Computed values

| crystal | space group | theory | result |
|---|---|---|---|
| Hf8Sb3As | Amm2 | PET-MAD-S 1.6 (machine-learned potential) | volume of the unit cell 507.2 Å³; number of formula units Z 2; volume per atom 21.13 Å³ |
| Sr3HfSnO7 | I4mm | DFT (PBEsol) | cell volume V (Z = 2) 344.2 Å³ |
| Ti2RhNi | P4/mmm | hybrid DFT (HSE06) | unit cell volume (Z = 1) 55.71 Å³; volume per atom 13.93 Å³ |
| delafossite CuScO2 | R-3m, no. 166 | SCAN | volume of the unit cell (hexagonal axes) 152.9 Å³; number of atoms in the cell 12 |
| Hg4BeSe4Te | Imm2 | r2SCAN+rVV10 | unit cell volume 549.2 Å³; number of formula units Z 2; volume per atom 27.46 Å³ |
| MoZnB | Cmcm, no. 63 | DFT (r2SCAN) | volume of the unit cell 139.7 Å³; number of formula units Z 4 |
| WSeTe | Pnma | rev-vdW-DF2 | cell volume 280.6 Å³; number of atoms in the cell 12 |
| Na2Mg2US6 | C2/m | DFT (r2SCAN) | volume of the conventional unit cell 487.3 Å³; number of atoms in the cell 22 |